{"formula": "Rb2Li2OBr2", "sg": "I4/mmm", "xc": "BLYP+D3", "average electron effective mass [mₑ]": 0.38}
{"formula": "Hg2PaBr4", "sg": "C2/m", "xc": "r2SCAN+rVV10", "average electron effective mass [mₑ]": 20.00}
{"formula": "Ba2PN3", "sg": "P-1", "xc": "r2SCAN meta-GGA", "average electron effective mass [mₑ]": 0.77}
{"formula": "Li2KICl2", "sg": "I-42m", "case": "same cell size and shape as Li2TlICl2", "xc": "rMS-RPBEl", "average electron effective mass [mₑ]": 0.46}